Ta₂Nb in C2/m, No. 12 by r2SCAN meta-GGA → DOS near EF (about ±0.4 eV) 1.316 states/eV per atom
SrEuPd4Sn4 in P4mm by DFT (PBEsol) → formation energy per atom -0.76 eV/atom
Au₆ZnAl in I4/mmm, No. 139 by r2SCAN meta-GGA → N(EF) with SOC 0.25 per eV per atom
CuAl(101̄) (C2/m)/W(110) (Im3̄m), coincidence cell 2 by r²SCAN+rVV10 → work of separation 4.23 J m-2, minimum distance across the interface d_min 2.55 angstrom, ΔΦ (film relative to the substrate) -0.544 eV
Cs2UO2(NO3)4 in P21/c by r²SCAN+rVV10 → density 4.12 g/cm3, formation energy ΔEcp relative to the most competing phases -7 meV/atom, cohesive energy per atom 4.46 eV/atom
In₂S₅ in Cc, No. 9, electrons in the conduction band by r²SCAN+SOC → absolute Seebeck coefficient S(T = 600 K) at doping level N = 1e+18 cm⁻³ -450 uV/K, absolute Seebeck coefficient S(T = 600 K) at doping level N = 1e+19 cm⁻³ -257 uV/K, absolute Seebeck coefficient S(T = 600 K) at doping level N = 1e+20 cm⁻³ -98 uV/K
ZrIr₀.₇₅Mn₀.₂₅Ge in Pnma, No. 62, randomly mixed alloy by r2SCAN meta-GGA → mean nearest-neighbour Ir–Ge distance 2.53 angstrom, mean nearest-neighbour Mn–Ge distance 2.53 angstrom
SmMgIn in P6̄2m, No. 189 by HSE06 hybrid DFT → a-axis electrical conductivity per relaxation time σ/τ of the undoped material at room temperature 29 ×10¹⁸ per Ω m s, a-axis electrical conductivity per relaxation time σ/τ of the undoped material at 600 K 29 ×10¹⁸ per Ω m s, a-axis electrical conductivity per relaxation time σ/τ of the undoped material at 900 K 31 ×10¹⁸ per Ω m s, undoped conductivity σ along lattice vector c divided by scattering time τ at room temperature 97 ×10¹⁸ per Ω m s, undoped conductivity σ along lattice vector c divided by scattering time τ at 600 K 97 ×10¹⁸ per Ω m s, undoped conductivity σ along lattice vector c divided by scattering time τ at 900 K 97 ×10¹⁸ per Ω m s
LiCrPO₄ in P2₁/m, No. 11 by r²SCAN+U → total magnetic moment per atom 0.00 μB/atom
Ni₁₂ZnSb₃ in P4/mmm, No. 123 by r2SCAN meta-GGA → plasma energy ħω_p 2.54 eV, RMS Fermi velocity 2.09 ×10⁵ m/s, figure of merit ρ0λ 19.6 ×10⁻¹⁶ Ω m², plasma frequency along the direction where it is lowest 1.96 eV, Drude plasma energy (maximum over directions) 2.79 eV, ρλ along the most favorable axis 15.8 ×10⁻¹⁶ Ω m²
C₄H₄N₂ in P2₁/c, No. 14 by r²SCAN+rVV10 shifted to the HSE06 gap → refractive index along the b axis at 589 nm 1.56, refractive index (589 nm, 49° from c) 1.86, refractive index at 589 nm in a direction 22° from the a axis 1.86
TaMnAl in Imma, No. 74, double counting: fixed, kelvin: 600 by r²SCAN+DMFT at 600 K with a fixed double counting → minimum of the magnetic-ion character at the VBM and at the CBM (DMFT, 0 if gapless or if the gap is set by a wide band) 0.00 %
ZrSnSe₄ in C2/m, No. 12, using the ZrTiSe₄ cell parameters by r²SCAN+rVV10 → lowest optical phonon frequency at Γ (imaginary shown as negative) 40.98 cm^-1
Li₂BaGeTe₄ in I4̄2m, No. 121 by HSE06 hybrid DFT → calculated lowest direct bandgap 0.94 eV, bandgap calculated with spin–orbit coupling (SOC) 0.94 eV, density 4.73 g/cm3, formation energy ΔEcp relative to the most competing phases -14 meV/atom
ordered Si₀.₅Ge₀.₅O₂ in I4̄, No. 82 by HSE06+BSE → EB of the lowest-lying direct exciton 1.414 eV, refractive index at λ = 589 nm from the Bethe–Salpeter equation 1.629
rock-salt BaSe in Fm-3m by SCAN → calculated band gap 2.37 eV; vs expt.: band gap = 3.7 eV
InGaAl₂Sb₃As in Cm, No. 8 by DFT-LDA → formation energy per atom -0.18 eV/atom
SnSe (tin(II) selenide) in R3m, No. 160 by HSE06 hybrid DFT → calculated band gap 0.19 eV; vs expt.: SnSe (orthorhombic, Pnma): band gap = 0.9 eV
quartz (silicon(IV) oxide) in P3₂21, No. 154, Fᵢ–As_Si center by HSE06 hybrid DFT (remark: the host may rearrange around As_Si–F_i(-2)) → μ_spin(q = -2) 0 μB
Al₃Sc(111)/KCl(001) by r²SCAN+rVV10 (remark: this method failed a lab check: a work of adhesion's change between two substrates) → work of separation 0.31 J m-2, effective work of adhesion min(W_sep, 2γ_metal) 0.31 J m-2, Young's contact angle 142 deg
Tc6PdPt in P-6m2 by r2SCAN meta-GGA → Pd-site Vzz -1.43 ×10²¹ V/m², ηQ(Pd) 0.00, unsigned quadrupole coupling constant (QCC) of Pd 22.8 MHz, highest ν_NQR(Pd) 6.83 MHz
Sr₂Ni₃PdAs₄ in P4̄m2, No. 115 by r2SCAN meta-GGA → imaginary part of the interband dielectric function at 3 eV 6.2, imaginary part of the interband dielectric function at 5 eV 7.0
Au₃NbTe₄ in P4̄3m, No. 215 by r²SCAN and r²SCAN+rVV10 → largest component of the Pockels tensor 1.46 pm/V, (n³r)_max 47.5 pm/V, maximum n³r/ε with ε along the applied field 4.27 pm/V, index of refraction (n) 3.193
LaPd₆Sb₄ in P6̄m2, No. 187 by r2SCAN meta-GGA → N(EF) with SOC 0.35 per eV per atom
Rb₂K₂Pb₂SnSi in Amm2, No. 38 by r²SCAN+rVV10 → DOS near EF (about ±0.2 eV) 0.655 states/eV per atom
Co₃OF₅ in Amm2, No. 38 by r²SCAN+U → O local moment 0.34 μB
SrScAu in P4/nmm by r2SCAN meta-GGA → N(EF) with SOC 0.93 per eV per atom
Y₂VO₄(PO₄) in I4̄m2, No. 119, for T = 300 K by r2SCAN meta-GGA → frequency ω at which the normalized cumulative κL of 100 nm grains reaches 50% 93 cm^-1, frequency ω at which the normalized cumulative κL of 100 nm grains reaches 90% 204 cm^-1
Cu₂PtNiAl₄ in Pmmm, No. 47 by DFT-LDA → DOS near EF (about ±0.4 eV) 0.247 states/eV per atom
Ba₃Sr₃PuO₈ in R3̄m, No. 166 by r2SCAN meta-GGA → 300 K effective density of valence-band states NV 6.1e+20 cm^-3, spacing between the uppermost valence band and the next one of like spin 0.09 eV, absolute energy difference between the majority- and minority-spin VBMs 1.91 eV
BaPdSb₂ in Cmcm, No. 63 by r²SCAN+rVV10 → formation energy per atom -0.92 eV/atom
chalcopyrite zinc silicon diarsenide, holes by HSE06+SOC → highest power factor normalised by the relaxation time at room temperature with a Seebeck coefficient of magnitude no less than 100 microvolts per K 7.5 ×10¹⁰ W/(m K² s), highest power factor normalised by the relaxation time at 600 K with a Seebeck coefficient of magnitude no less than 100 microvolts per K 31 ×10¹⁰ W/(m K² s)